Calculations on Dy4As3S (space group No. 139) with RPBE yield an adsorption energy of N by RPBE of 0.77 eV.
Calculations on La2Au (space group No. 62) with RPBE (remark: −2.53 eV and −2.61 eV on other faces) yield an adsorption energy of N by RPBE of -1.63 eV.
With RPBE, we obtain for the (1 1 0) facet of Pu2C3-type thorium sesquicarbide an adsorption energy of N by RPBE of -2.11 eV.